{"compound": "V-Ru-Ga compound VRu₂Ga", "space_group": "Fm-3m", "method": "DFT (PBEsol)", "cell volume V [Å³]": 210.7, "number of atoms in the cell": 16, "volume per atom [Å³]": 13.17}
{"compound": "CrCeAsS", "space_group": "P4/nmm", "method": "PET-OMat-S (machine-learned potential)", "unit cell volume (Z = 2) [Å³]": 164.3}